DFT results

## KRh2Te2 (I4/mmm, tetragonal)
r²SCAN results
magnetic moment: 0.91 μB per formula unit

## Lu3TlC (Pm-3m, cubic)
r²SCAN results
magnetic moment: 0.00 μB per formula unit

## CoS (F-43m, cubic)
r2SCAN+rVV10 results
magnetic moment: 0.00 μB per formula unit

## As2Xe (P63/mmc)
r2SCAN+D4 results
magnetic moment: 0.00 μB per formula unit

## rutile CoF2
GGA-PBEsol results
remark: not the ground state
magnetic moment: 3.0 μB per formula unit

## CaMn2NP (Cmcm, orthorhombic)
GGA-PBEsol results
remark: other calculations of this phase find no net moment
magnetic moment: 1.90 μB per formula unit

## Ni8CoGe7Te8O48 (P312)
r2SCAN+U results
remark: the magnetic order is undecided
magnetic moment: 9.00 μB per formula unit

## GdSF (P4/nmm, tetragonal)
r²SCAN results
remark: other calculations of this phase find no net moment
magnetic moment: 7.00 μB per formula unit

## Mg2SiO4 (R-3, rhombohedral)
HSE results
magnetic moment: 0.00 μB per formula unit

## Li2ZrP2 (P-3m1, trigonal)
rev-vdW-DF2 results
magnetic moment: 0.00 μB per formula unit

## Sc6RhTe2 (P-62m, hexagonal)
r²SCAN results
magnetic moment: 1.0 μB per formula unit

## Ba3SrNb2O9 (P-3m1, trigonal)
r²SCAN results
magnetic moment: 0.00 μB per formula unit

## Ca2Ni2Cd (Immm, orthorhombic)
r²SCAN results
magnetic moment: 0.00 μB per formula unit

## ScAuSi (P-6m2, hexagonal)
r²SCAN results
magnetic moment: 0.00 μB per formula unit

## NiNb2O6 (P4_2/mnm, tetragonal)
HSE12 results
remark: other calculations of this phase find no net moment
magnetic moment: 2.00 μB per formula unit

## BiSc6S4 (Cmcm, orthorhombic)
r²SCAN results
magnetic moment: 0.00 μB per formula unit

## Na2CrReO6 (C2/m, monoclinic)
r2SCAN+U results
magnetic moment: 0.00 μB per formula unit

## K2MnI3Cl3 (Fmm2)
r²SCAN results
remark: another spin order may be lower
magnetic moment: 3.04 μB per formula unit

## YAgS2 (Pm, monoclinic)
r²SCAN results
magnetic moment: 0.00 μB per formula unit

## Ti2Co (I4/mcm, tetragonal)
GGA-PBEsol results
magnetic moment: 0.00 μB per formula unit

## Mg2SnVO6 (P1, triclinic)
r2SCAN+U results
remark: the magnetic order is undecided
magnetic moment: 1.0 μB per formula unit

## TlNi2S2 (I4/mmm)
r²SCAN results
remark: the magnetic order is undecided
magnetic moment: 0.00 μB per formula unit

## Zr2VGa3 (R-3m, rhombohedral)
r²SCAN results
remark: another spin order may be lower
magnetic moment: 1.1 μB per formula unit

## YPt2Al2 (I4/mmm, tetragonal)
r²SCAN results
magnetic moment: 0.00 μB per formula unit